formula; space group; functional; result
trigonal Zr₃Se₄Te₂; P-3m1; SCAN+rVV10; "unit-cell volume 247.6 Å³; number of atoms in the cell 9"
orthorhombic V₃CrRu₄; Pmmm; DFT (r2SCAN); "unit cell volume 107.5 Å³; number of formula units Z 1; volume per atom 13.44 Å³"
tetragonal BaSe₂S; P-42₁m; SevenNet-l3i5 (machine-learned potential); "unit cell volume 226.4 Å³; number of atoms in the cell 8"
hexagonal tin carbide; P-6m2; DFT (LDA); "cell volume V 28.62 Å³; number of formula units Z 1"